Calculated properties

Within DFT (PBEsol), chromium(VI) oxide (CrO3) (Pm-3m, No. 221) (remark: not the ground state) is found to have a conventional cell volume (4 atoms) of 31.86 Å³.

Within DFT (PBEsol), SrAgGe3 (Fmm2, No. 42) is found to have a conventional cell volume (Z = 4) of 427.9 Å³.

BeZn3S4 (P-4m2, No. 115) was studied in WC, where its conventional cell volume equals 143.3 Å³ and its number of formula units Z equals 1.

Within DFT (PBEsol), PtPdFe3 (I4mm, No. 107) is found to have a conventional cell volume of 128.1 Å³ and a number of atoms in the cell of 10.

Within r2SCAN+D3(BJ), 1T-tin(IV) sulfide is found to have a conventional cell volume (Z = 1) of 68.90 Å³ and a volume per atom of 22.97 Å³.

vacancy-ordered double perovskite rubidium hexachlorostannate was studied in PET-OMAD-S (machine-learned potential), where its conventional cell volume (36 atoms) equals 1029 Å³ and its volume per atom equals 28.58 Å³.

rubidium silver bismuth chloride (Rb2AgBiCl6) (Fm-3m, No. 225) was studied in CHGNet 0.3.0+D3(BJ) (machine-learned potential), where its conventional cell volume equals 1216 Å³ and its number of atoms in the cell equals 40.

Within SevenNet-0 (machine-learned potential), Rh2NiIn4 (I4/mmm, No. 139) is found to have a conventional cell volume of 261.9 Å³, a number of formula units Z of 2 and a volume per atom of 18.70 Å³.

Ti4AgAl5 (P4/mmm, No. 123) was studied in PET-MAD-S 1.6 (machine-learned potential), where its conventional cell volume (10 atoms) equals 161.1 Å³.

Within DFT (PBEsol), ordered PbZr0.5Ti0.5O3 (P4mm, No. 99) is found to have a conventional cell volume of 134.2 Å³ and a number of atoms in the cell of 10.

Within DFT-LDA, PtIr2Au3 (P4mm, No. 99) is found to have a conventional cell volume (6 atoms) of 92.79 Å³ and a volume per atom of 15.46 Å³.

Within r2SCAN meta-GGA, Mg2Ir (I4/mmm, No. 139) is found to have a conventional cell volume of 99.06 Å³ and a number of atoms in the cell of 6.

RuIrNiSi6 (P3m1, No. 156) was studied in MACE-MPA-0 (machine-learned potential), where its conventional cell volume (9 atoms) equals 133.4 Å³.

Within SCAN+rVV10, Mg2LaPt2 (I4/mmm, No. 139) is found to have a conventional cell volume of 205.8 Å³ and a number of atoms in the cell of 10.

V2Mo5S13 (R3) was studied in r2SCAN meta-GGA, where its conventional cell volume (hexagonal axes) equals 2158 Å³ and its number of atoms in the cell equals 120.

ordered Sn0.5Ge0.5 (Fmmm, No. 69) was studied in PET-OMat-S (machine-learned potential), where its conventional cell volume equals 386.7 Å³ and its number of atoms in the cell equals 16.

Within r2SCAN+U, AlCr(BO3)2 (R-3, No. 148) is found to have a conventional cell volume (hexagonal axes) of 248.7 Å³, a number of formula units Z of 3 and a volume per atom of 8.290 Å³.

orthorhombic arsenic(V) oxide was studied in B3LYP, where its conventional cell volume equals 353.6 Å³ and its number of formula units Z equals 4.

Hg2SnSiAs4 (I-4, No. 82) was studied in DFT (PBEsol), where its conventional cell volume equals 414.6 Å³ and its number of formula units Z equals 2.

Within r2SCAN meta-GGA, CsNa2Mn3As3 (P4/nmm, No. 129) is found to have a conventional cell volume (Z = 2) of 423.4 Å³.

cubic Laves phase LaIr2 was studied in PET-OMATPES (a learned potential that was trained on r2SCAN), at its own relaxed structure and not DFT's, where its conventional cell volume (Z = 8) equals 457.7 Å³ and its volume per atom equals 19.07 Å³.

Within OFR2, CrC2 (P6/mmm, No. 191) (remark: not the ground state) is found to have a conventional cell volume of 23.87 Å³ and a number of atoms in the cell of 3.

ordered SnSe0.5Te0.5 (P4/mmm, No. 123) was studied in r2SCAN meta-GGA, where its conventional cell volume equals 119.5 Å³ and its number of atoms in the cell equals 4.

Within DFT (PBE), TaMo (Pm-3m) is found to have a conventional cell volume of 33.76 Å³ and a number of atoms in the cell of 2.